Task: estimate the r2SCAN+rVV10 result for CsTlGe2I6 (R3).
Answer: ρ_calc 5.02 g/cm3, decomposition energy (negative if stable) 31 meV/atom and E_coh 2.67 eV per atom